Simulation summary

Compound  Space group  Theory  Result
Heusler Co2TiAl  Fm-3m  B3LYP  unit-cell volume 205.8 Å³; number of formula units Z 4
Zn2MgS3  P3m1  DFT (PBEsol)  unit-cell volume (Z = 1) 121.8 Å³
In7Sb2  P-31m  r2SCAN meta-GGA  conventional cell volume (Z = 1) 242.2 Å³
InTe  P63/mmc  r2SCAN+rVV10  conventional cell volume 288.8 Å³; number of formula units Z 4
ReSr2NaO6  P21/c  r2SCAN meta-GGA  unit cell volume 269.4 Å³; number of atoms in the cell 20; volume per atom 13.47 Å³
BiNa6TeF  F-43m  r2SCAN meta-GGA  conventional cell volume (Z = 4) 885.6 Å³
Na4Ta3NbO12  Im-3m  vdW-DF2  cell volume 521.8 Å³; number of formula units Z 2
Co13Fe4Nd2  R3m  r2SCAN meta-GGA  volume of the conventional unit cell (hexagonal axes) 753.0 Å³; number of formula units Z 3
YScIn2N4  R-3m  DFT (PBEsol)  unit cell volume (hexagonal axes, Z = 3) 303.1 Å³; volume per atom 12.63 Å³
WScF6  Fm-3m  optB88-vdW  volume of the conventional unit cell (32 atoms) 538.6 Å³
InVRu2  Fm-3m  r2SCAN meta-GGA  unit cell volume 236.8 Å³; number of atoms in the cell 16
In4SbAs3  P-43m  r2SCAN+rVV10  volume of the conventional unit cell 237.8 Å³; number of formula units Z 1; volume per atom 29.72 Å³
Ga2SeS  R3m  PBE+D3(BJ)  cell volume (hexagonal axes) 277.3 Å³; number of formula units Z 3
Au12Ag3Sc  P4/mmm  r2SCAN meta-GGA  unit-cell volume (Z = 1) 281.3 Å³
BaAgF6  C2/m  r2SCAN meta-GGA  cell volume (Z = 2) 238.7 Å³
Sn4Ru3IrLa2Ca2  Fmm2  PET-MAD-S 1.6 (machine-learned potential)  volume of the conventional unit cell 1173 Å³; number of atoms in the cell 48